DFT results

| Crystal | Symmetry | Case | Method | Remark | Energy of defect formation with the Fermi level at the gap centre [eV] |
|---|---|---|---|---|---|
| ErBi₂O₄Cl | #123 | interstitial H atom, in the growth regime where the defect forms most readily | r²SCAN with HSE06 band edges | - | 0.25 |
| AgCu₃O₂ | #166 | antisite Cu on the Ag sublattice, in the growth regime where the defect forms most readily | r²SCAN with HSE06 band edges | Its formation energy is below zero at every Fermi level, so either the crystal takes up this defect in bulk, or a competing phase that would limit it isn't listed | -0.12 |
| 2H-molybdenum diselenide | #194 | missing Se atom, in the growth regime where the defect forms most readily | r²SCAN+rVV10 with HSE06 band edges | The perfect crystal gains by a distortion that a defect or a carrier set off in another calculation, so it is probably unstable at 0 K, and these numbers are for the undistorted form | 1.91 |
| Hf₂N₂Se | #194 | Al on the Hf site, in the growth regime where the defect forms most readily | r²SCAN with HSE06 band edges | - | 1.99 |